crystal, symmetry, system, functional, density of states within about 0.2 eV of the Fermi energy [states/eV per atom]
CaAuLi, Imm2, at 3 GPa, DFT (PBEsol), 0.469
Sc4HfAl2, R-3m, -, HISS, 0.610